Computed values

rock-salt HfN (space group Fm-3m) by r²SCAN -> volume of the unit cell (Z = 4) 92.67 Å³
Ta2PdS6 (space group C2/m, no. 12) by r²SCAN+D3(BJ) -> unit cell volume 348.7 Å³, number of atoms in the cell 18